## MgMnSiO₄ (Pnma)
r2SCAN+U results
magnetic moment per formula unit: 0.00 μB

## Ti₆C (R3̄)
DFT (r2SCAN) results
magnetic moment per formula unit: 0.00 μB

## normal spinel CoGa₂O₄
MS2 results
magnetic moment per formula unit: 0.00 μB

## Sr₃SnTe₄ (Fmm2)
r2SCAN+rVV10 results
magnetic moment per formula unit: 0.00 μB

## Sc₂ZrGa (Pmma)
DFT (r2SCAN) results
magnetic moment per formula unit: 0.00 μB

## Ta₅Si₄ (P6/mmm)
DFT (r2SCAN) results
magnetic moment per formula unit: 0.00 μB

## Nb₃Ru₆Mn₂Fe (Immm)
DFT (PBEsol) results
remark: another spin order may be lower
magnetic moment per formula unit: 12.57 μB

## Ac₂Th (I4/mmm)
r2SCAN+rVV10 results
magnetic moment per formula unit: 0.00 μB

## Nd₃Lu₄Mg₁₃ (P4/mmm)
DFT (r2SCAN) results
remark: 4f moments left out
magnetic moment per formula unit: 0.00 μB

## LaDyO₃ (Pnma)
DFT (r2SCAN) results
remark: 4f moments left out
magnetic moment per formula unit: 0.00 μB

## Zr₃O (R32)
r2SCAN+rVV10 results
magnetic moment per formula unit: 0.00 μB

## KH2PO4 (Fdd2)
DFT (r2SCAN) results
magnetic moment per formula unit: 0.00 μB

## AgMgCdAlS₄ (I4̄)
r2SCAN+rVV10 results
magnetic moment per formula unit: 0.00 μB

## Mn3Ni3AsP2 (P-62m)
DFT (r2SCAN) results
remark: not the ground state
magnetic moment per formula unit: 10.66 μB

## Ce₂NpN₄ (Pbam)
DFT (r2SCAN) results
magnetic moment per formula unit: 3.00 μB

## Li₂BaPbS₄ (I4̄2m)
r2SCAN+rVV10 results
magnetic moment per formula unit: 0.00 μB

## Mo3Ge4Si2 (I4/mmm)
DFT (r2SCAN) results
magnetic moment per formula unit: 0.00 μB

## Hf₅Mn₄Ru (P4/mmm)
hybrid DFT (HSE06) results
remark: doubtful: it relaxed to a cell whose proportions differ from the given one's by over 8%; another spin order may be lower
magnetic moment per formula unit: 7.97 μB

## PbReO₄I (P3m1)
r2SCAN+rVV10 results
magnetic moment per formula unit: 0.00 μB

## Nb₂ReOs (Fm3̄m)
DFT (r2SCAN) results
magnetic moment per formula unit: 0.00 μB

## LaMnO3 (R-3c)
HSEsol results
magnetic moment per formula unit: 4.0 μB

## MgMn₂O₄ (Cmcm)
DFT (PBEsol) results
remark: another spin order may be lower
magnetic moment per formula unit: 7.24 μB

## Ba2B12H12 (Fm-3)
DFT (r2SCAN) results
magnetic moment per formula unit: 0.88 μB

## hexagonal Ho₂O₃
TASK results
remark: not the ground state
magnetic moment per formula unit: 8.0 μB